DFT results

Within PBE+U, EuRuSi (Pnma, orthorhombic) is found to have a cell volume V (Z = 4) of 230.2 Å³.
Within DFT-r2SCAN, CsAsO3 (C222_1, orthorhombic) is found to have a volume of the conventional unit cell of 418.4 Å³, a number of atoms in the cell of 20 and a volume per atom of 20.92 Å³.